Simulation summary

Co₃Ga [P4/mmm] | r2SCAN | magnetisation μ_0M computed with the r²SCAN functional 1.25 T